Computed values

With DFT (r2SCAN), we obtain for trigonal BaYPt2P2 (P-3m1, No. 164) a reflectance (450 nm) of 28 %, a reflectance (550 nm) of 43 %, a reflectance (633 nm) of 46 % and a reflectance (650 nm) of 47 %.
With DFT (r2SCAN), we obtain for CaPtSi2 (Cmcm) a reflectance (450 nm) of 37 %, a reflectance (550 nm) of 36 %, a reflectance (633 nm) of 42 % and a reflectance (650 nm) of 46 %.
With DFT (r2SCAN), we obtain for rhombohedral Sc2MgPt4Ga (R-3m, No. 166) a reflectance (450 nm) of 32 %, a reflectance (550 nm) of 51 %, a reflectance (633 nm) of 76 % and a reflectance (650 nm) of 78 %.
With DFT (r2SCAN), we obtain for tetragonal MgIrIn (P42/mmc, No. 131) a reflectance (450 nm) of 30 %, a reflectance (550 nm) of 39 %, a reflectance (633 nm) of 51 % and a reflectance (650 nm) of 52 %.
With r²SCAN+rVV10, we obtain for orthorhombic SrPdSnSb (Cmcm, No. 63) a reflectance (450 nm) of 45 %, a reflectance (550 nm) of 54 %, a reflectance (633 nm) of 56 % and a reflectance (650 nm) of 56 %.
With DFT (r2SCAN), we obtain for trigonal LaMg2P2 (P-3m1, No. 164) a reflectance (450 nm) of 31 %, a reflectance (550 nm) of 23 %, a reflectance (633 nm) of 20 % and a reflectance (650 nm) of 19 %.
With DFT (r2SCAN), we obtain for orthorhombic ScMgGa2 (Cmcm, No. 63) a reflectance (450 nm) of 56 %, a reflectance (550 nm) of 54 %, a reflectance (633 nm) of 55 % and a reflectance (650 nm) of 55 %.
Calculations on orthorhombic BaNiIn4 (Pmma, No. 51) with DFT (r2SCAN) yield a reflectance (450 nm) of 58 %, a reflectance (550 nm) of 60 %, a reflectance (633 nm) of 62 % and a reflectance (650 nm) of 62 %.
Calculations on orthorhombic Rh5IrPt6 (Immm, No. 71) with DFT (r2SCAN) yield a reflectance (450 nm) of 76 %, a reflectance (550 nm) of 78 %, a reflectance (633 nm) of 80 % and a reflectance (650 nm) of 81 %.
With r²SCAN+rVV10, we obtain for monoclinic Pd2RhTe6 (C2/m, No. 12) a reflectance (450 nm) of 56 %, a reflectance (550 nm) of 55 %, a reflectance (633 nm) of 54 % and a reflectance (650 nm) of 54 %.
With DFT (r2SCAN), we obtain for monoclinic Sr3Ir2Ge4 (C2/m, No. 12) a reflectance (450 nm) of 39 %, a reflectance (550 nm) of 40 %, a reflectance (633 nm) of 40 % and a reflectance (650 nm) of 39 %.
Calculations on rhombohedral Sr2PdSi (R3m, No. 160) with r²SCAN+rVV10 yield a reflectance (450 nm) of 45 %, a reflectance (550 nm) of 46 %, a reflectance (633 nm) of 64 % and a reflectance (650 nm) of 66 %.
With DFT (r2SCAN), we obtain for orthorhombic YMg2Rh (Cmcm, No. 63) a reflectance (450 nm) of 51 %, a reflectance (550 nm) of 56 %, a reflectance (633 nm) of 54 % and a reflectance (650 nm) of 54 %.
Calculations on orthorhombic La4Rh3Pd (Pmm2, No. 25) with DFT (r2SCAN) yield a reflectance (450 nm) of 54 %, a reflectance (550 nm) of 57 %, a reflectance (633 nm) of 55 % and a reflectance (650 nm) of 55 %.
Calculations on Ca3MgAl3Ge2 (P-62m) with DFT (r2SCAN) yield a reflectance (450 nm) of 57 %, a reflectance (550 nm) of 63 %, a reflectance (633 nm) of 59 % and a reflectance (650 nm) of 58 %.
With DFT (r2SCAN), we obtain for tetragonal Sc3Ir2In (P4/mmm, No. 123) a reflectance (450 nm) of 41 %, a reflectance (550 nm) of 47 %, a reflectance (633 nm) of 55 % and a reflectance (650 nm) of 56 %.